r²SCAN gives the Ti-V-Pd compound TiVPd in P4/nmm, no. 129 a cell volume (Z = 2) of 89.88 Å³.
HSE predicts that Zr4CN3 in I4/mmm, no. 139 has a cell volume (Z = 2) of 194.1 Å³ and a volume per atom of 12.13 Å³.
SCAN+rVV10 gives Be5STe4 in Imm2, no. 44 a cell volume of 411.2 Å³ and a number of atoms in the cell of 20.
MACE-MPA-0 (machine-learned potential) predicts that BaCaTi2O6 in R3 has a cell volume (hexagonal axes) of 406.1 Å³, a number of formula units Z of 3 and a volume per atom of 13.54 Å³.
GGA-PBEsol gives Hf4Zr2S3 (hafnium zirconium sulfide) in P-1, no. 2 a cell volume of 171.7 Å³ and a number of formula units Z of 1.
r²SCAN gives HfZr2PbO8 in I-42m a cell volume of 280.2 Å³ and a number of formula units Z of 2.
vdW-DF-C09 predicts that BaPbHgO2Cl2 in Cm, no. 8 has a cell volume (14 atoms) of 317.8 Å³.
r2SCAN+rVV10 predicts that LaBO3 in Pnma has a cell volume (Z = 4) of 244.8 Å³ and a volume per atom of 12.24 Å³.